With r²SCAN, we obtain for Sc3TiNi4 (P4/mmm, No. 123) an energy above the ground-state hull of 23 meV/atom, an E_coh per atom of 4.86 eV per atom, an electronic density of states at the Fermi level N(EF) of 0.64 per eV per atom, a band-structure Sommerfeld coefficient γ_band of 12.08 mJ/(mol K²) and a density of 5.76 g cm⁻³.
With r²SCAN, we obtain for CoRuIr (Imm2, No. 44) an energy above the ground-state hull of 114 meV/atom, an E_coh per atom of 5.97 eV per atom, an electronic density of states at the Fermi level N(EF) of 1.02 per eV per atom, a band-structure Sommerfeld coefficient γ_band of 7.20 mJ/(mol K²), a density of 15.15 g cm⁻³ and a formation energy with SOC of 0.072 eV per atom.
Calculations on Ag2CuNiO4 (P2/m, No. 10) with r2SCAN+U yield an energy above the ground-state hull of 2 meV/atom, an electronic density of states at the Fermi level N(EF) of 0.27 per eV per atom, a band-structure Sommerfeld coefficient γ_band of 5.12 mJ/(mol K²) and a density of 7.19 g cm⁻³.
Calculations on NbV5Ir2 (P-4m2) with r²SCAN yield an energy above the ground-state hull of 40 meV/atom, an E_coh per atom of 6.02 eV per atom, an electronic density of states at the Fermi level N(EF) of 0.50 per eV per atom, a band-structure Sommerfeld coefficient γ_band of 9.44 mJ/(mol K²), a density of 10.78 g cm⁻³ and a formation energy with SOC of -0.520 eV per atom.